Computed values

| Formula | Symmetry | Functional | Result |
|---|---|---|---|
| In | I4/mmm | r²SCAN+SOC | volume of the unit cell (2 atoms) 52.33 Å³ |
| MgNa2GeTe4 | I-42m | r²SCAN+rVV10 | unit cell volume 468.5 Å³; number of formula units Z 2 |